Simulation summary

Formula; Space group; Method; Result
monoclinic I2 S6 Se2; C2/c, monoclinic; r²SCAN+rVV10; total magnetic moment per formula unit 0.00 μB
MgZnGeSe4; I-4; r²SCAN+rVV10; net moment m per formula unit 0.00 μB